Computed values

Pt3Co4Ni3 (P3m1)
functional: GGA-PBEsol
calculated electronic band gap: 0.00 eV

Sc2Sn2Se5 (P-3m1)
functional: rVV10
G_Hill: 18.37 GPa
Hill-averaged Young's modulus: 47.74 GPa
elastic constant C11: 78.01 GPa
elastic constant C12: 27.11 GPa
elastic constant C13: 23.69 GPa
elastic constant C33: 56.39 GPa

FeNbS5 (P21/m)
functional: r2SCAN+rVV10
remark: may be too low, without LO-TO splitting
largest phonon frequency in the Brillouin zone: 527 1/cm

BiK2SbS2Te2 (Pm), m/n superlattice, m = 3, n = 3
functional: MACE-MPA-0 (machine-learned potential)
V/N: 32.2 A^3/atom

Pt3NiGe2 (Ibam)
functional: r2SCAN meta-GGA
real part of the dielectric function at 633 nm: -0.57
imaginary part of the dielectric function at 633 nm: 20

Ti2WSi2C5 (R3m)
functional: SCAN
remark: doubtful: it includes the strain energy of another functional's geometry
formation energy from the elements: -0.02 eV atom⁻¹

C13H13BrO3S (P-1)
functional: r2SCAN+rVV10
hole effective mass at 18 degrees from the crystallographic a direction: 4.4 m_e
hole effective mass along a direction 16° from [110]: 8.3 m_e
hole effective mass at 16° from the c* axis: 12 m_e

amorphous Ge36P11Se53
functional: r2SCAN+rVV10
remark: a learned potential made the glass; this method failed its lab check; its conductivities tend to be low
harmonic (Allen-Feldman) thermal conductivity at 100 K: 0.151 W/(m K)
harmonic (Allen-Feldman) thermal conductivity at 150 K: 0.162 W/(m K)
harmonic (Allen-Feldman) thermal conductivity at 200 K: 0.167 W/(m K)
harmonic (Allen-Feldman) thermal conductivity at 250 K: 0.169 W/(m K)
harmonic (Allen-Feldman) thermal conductivity at 400 K: 0.172 W/(m K)
harmonic (Allen-Feldman) thermal conductivity at 500 K: 0.173 W/(m K)

GaNb2C (R-3m)
functional: r2SCAN meta-GGA
closest Nb–C contact distance: 2.18 Å
closest Nb–Ga contact distance: 2.86 Å

V2IrSrO8 (P-3m1)
functional: r2SCAN meta-GGA
density of states at the Fermi level: 0.32 per eV per atom

Ni9Ca5P7 (P-6)
functional: r2SCAN meta-GGA
400–700 nm absorption cross section per volume of a sphere in water in the small-particle limit: 19 μm²/μm³
700–1350 nm absorption cross section per volume of a sphere in water in the small-particle limit: 6.5 μm²/μm³

Sc2O2(SeO3) (P21/c), holes
functional: r2SCAN+SOC
remark: The holes are so heavy that they may hop rather than move in bands, which the calculation assumes
Seebeck coefficient (1e+18 cm⁻³ doping, 600 K): 788 uV/K
Seebeck coefficient (1e+19 cm⁻³ doping, 600 K): 590 uV/K
Seebeck coefficient (1e+20 cm⁻³ doping, 600 K): 392 uV/K
Seebeck coefficient (1e+21 cm⁻³ doping, 600 K): 202 uV/K

BaGeS2O8 (R-3m)
functional: r2SCAN shifted to the HSE06 gap
zero-frequency electronic refractive index: 1.82
electronic contribution to the dielectric constant: 3.31
refractive index n (λ = 589 nm): 1.85
long-wavelength birefringence: 0.006
birefringence at 589 nm: 0.012
V_d: 41

Ag2CdSnSe3S (Cm)
functional: HSE06+SOC
σ/τ (undoped, 600 K): 0.0013 ×10¹⁸ per Ω m s
σ/τ (undoped, 900 K): 0.037 ×10¹⁸ per Ω m s

Ta4Ag2O11 (R-3c), antisite Ag on the Ta sublattice (AgTa), at (0, 0, 0) on the 6b Wyckoff position
functional: r2SCAN with HSE06 band edges
zero-phonon energy for hole capture at a centre of charge -4: 2.13 eV

Ga2Te3 (Cc), Zn substituting for Ga (ZnGa), Wyckoff site 4a, x = 0, y = 0.09, z = 0
functional: r2SCAN+rVV10 with HSE06 band edges
charge-state transition level (0/1-) referenced to the VBM: 0.03 eV
charge-state transition level (0/1-) under the CBM: 1.32 eV

RhCoSr3O6 (C2/c)
functional: r2SCAN+U
electron effective mass m_n* (density of states): 12 m_e
CB effective density of states at room temperature: 1.1e+21 cm⁻³
energy of the next same-spin conduction band above the lowest conduction band: 0.00 eV
energy offset to the CBM of the other spin channel: 2.36 eV
effective hole mass: 4.9 m_e
hole DOS mass m_dh: 4.6 m_e

Al2Ca3As4 (C2/c), Si substituting for Al (SiAl), defect formation energy minimized over growth conditions
functional: r2SCAN with HSE06 band edges
defect formation energy at mid-gap: 0.93 eV

Cd2STe (I4_1/amd)
functional: LAK
V/N: 25.8 A^3/atom

CdPb2O2I2 (C2/m)
functional: rVV10
V/N: 26.3 A^3/atom

In2TeSe2 (I4_1md), Sn substituting for In (SnIn), defect formation energy minimized over growth conditions
functional: r2SCAN+rVV10 with HSE06 band edges
remark: further charges may be stable
defect formation energy at mid-gap: 0.62 eV

AlTi2N MAX phase
functional: rev-vdW-DF2
V/N: 13.1 A^3/atom

NbMnCl6 (C2/c)
functional: r2SCAN+U+rVV10
average Bader charge of Mn: 1.45 e
average Bader charge of Nb: 2.20 e
average Bader charge of Cl: -0.61 e

TaNiBiO6 (P4_2nm)
functional: r2SCAN+U
calculated electronic band gap: 1.71 eV